Calculated properties

When LuBrF2 in P-3m1 is calculated with PBE0, the calculated bandgap is 6.16 eV.
We ran MACE-MPA-0 (machine-learned potential) on Al2CoRh in P4/mmm (+1.5% axial strain in the [100] direction) and found that its lowest ω_opt(Γ) (< 0 if imaginary) is 158.0 cm^-1.
We ran PBEsol on WNbMo2 in P2/m and found that its calculated density is 12.25 g/cm^3, its average distance from each atom to its closest neighbor is 2.733 Å, its length of lattice vector a is 2.742 Å, its lattice parameter b is 4.462 Å, its unit-cell parameter c is 5.269 Å and its interaxial angle β in the conventional cell is 99.68 °.
We ran r2SCAN+rVV10 on CsGaI4 in I41/a and found that its volume per atom is 46.9 Å^3/atom.